ScInB₂O₆ in R3̄, rhombohedral, Be substitutional on B, Δμ at the growth limit of lowest defect ΔH_f by r²SCAN with HSE06 band edges (remark: further charges may be stable) -> formation energy with Fermi level in mid gap 0.67 eV
LaCuAl2 in Cmcm by r2SCAN meta-GGA -> interband ε2 (3 eV) 12, interband ε2 (5 eV) 8.9
GaAs/Ga₀.₈₁₂₅Al₀.₁₈₇₅As heterojunction on Al₀.₃₁₂₅Ga₀.₆₈₇₅As(001) by HSE06 + SOC -> electron barrier from the first layer into the second 0.119 eV, hole barrier from the first layer into the second 0.115 eV, calculated first layer's gap 1.293 eV, calculated second layer's gap 1.526 eV
Mo₄TaNb in Cmmm, orthorhombic by PET-MAD-S 1.6 (machine-learned potential) (remark: without LO-TO splitting) -> highest zone-center phonon frequency 249 cm-1
GaLiCs₂I₆ in Imm2, orthorhombic by r²SCAN+rVV10 -> formation energy -1.19 eV/atom
FeSr₂O₃Cl in P4/nmm, tetragonal by r²SCAN+U -> nearest neighbours (Fe–O) 1.90 Å, nearest neighbours (Sr–O) 2.45 Å, nearest neighbours (Sr–Cl) 3.01 Å
Tl₂CsTeSe in P2₁/m, monoclinic by r²SCAN+rVV10 -> unscreened plasma energy of free electrons 2.30 eV, least unscreened plasma energy over polarisations 0.34 eV, lowest plasmon 8.18 eV, interband onset 0.99 eV, sunlight absorbed by an opaque piece 70 %, daylight through a 10 nm film 58 %
RhSr₂(110) slab in Fm3̄m, cubic, 10.2 Å thick film by DFT (PBEsol) -> surface energy 0.62 J/m2
CoBa₂B₆O₁₂ in R3̄, rhombohedral by r²SCAN+U -> energy above hull 6 meV/atom, density 4.07 g/cm³
Co3Cu in P4/mmm by EAM (force field) -> lowest optical phonon at the zone centre (negative if imaginary) 137.6 cm⁻¹
GaCo₃Fe₂ in P3̄m1, trigonal by r2SCAN meta-GGA -> density 8.68 g/cm³, energy above competing phases 5 meV/atom, cohesive energy 4.64 eV/atom, states at Fermi level 0.19 per eV per atom
hexagonal-diamond Ge in P63/mmc by r2SCAN meta-GGA -> mean on site force constant (Ge) 185 N/m
AlAuSe₂ in P4₂/m, tetragonal, hole-type charge carriers by r²SCAN + SOC -> Seebeck coefficient at 600 K (doping 1e+18 per cm³) 621 μV/K, Seebeck coefficient at 600 K (doping 1e+19 per cm³) 423 μV/K, Seebeck coefficient at 600 K (doping 1e+20 per cm³) 232 μV/K, Seebeck coefficient at 600 K (doping 1e+21 per cm³) 80 μV/K
CdZn3O4 in Pmn21, (010) surface, ending in Zn2O2 over O by r2SCAN meta-GGA -> outer atoms move out from slab middle (Zn) -0.33 Å, outer atoms move out from slab middle (O) -0.04 Å
Ca15LaHf15AsO48 in P1 by r2SCAN meta-GGA -> volume 12.8 Å³/atom
CaAsS₃ in R3̄, rhombohedral by r²SCAN+D3(BJ) -> mean electron effective mass 0.78 m_e
FeAgBrCl₃ in P1, triclinic by r²SCAN+U+rVV10 -> hole mass (at 3° from [1−10]) 2.9 m_e, hole mass (at 10° from [111]) 7.6 m_e, hole mass (at 9° from c) 14 m_e
Mg₄CaSrO₆ in C2, monoclinic by HSE06 hybrid DFT -> calculated band gap 5.45 eV
amorphous Si61Ti25Al8Zr6 oxide by r²SCAN+rVV10 (remark: a learned potential made the glass) -> mean Born charge (Al) 2.90 e, mean Born charge (O) -1.87 e, mean Born charge (Si) 3.50 e, mean Born charge (Ti) 4.08 e, mean Born charge (Zr) 4.61 e
PtNiFe₂ in Pmmm, orthorhombic by r2SCAN meta-GGA -> states at the Fermi level 0.61 per eV per atom
Pmmn CuTe(001) on P-3m1 La2O3(0001) by r²SCAN+rVV10 -> shortest distance across 3.22 Å, interface dipole -0.0932 eV
V₂Mn₂SrO₈ in I4₁cd, tetragonal by r²SCAN+U -> formation energy -2.56 eV/atom
ZnSe0.929O0.071 in P63mc, random alloy by HSE06 hybrid DFT -> calculated band gap with spin-orbit coupling 1.87 eV, calculated gap bowing 7.33 eV
RhLa₂CaS₄O₂ in P1̄, triclinic by r2SCAN meta-GGA -> density 4.885 g/cm³, mean distance to the nearest neighbour 2.285 Å, lattice constant a 5.907 Å, lattice constant b 6.438 Å, lattice constant c 6.618 Å, mean distance from O to its nearest neighbour 2.091 Å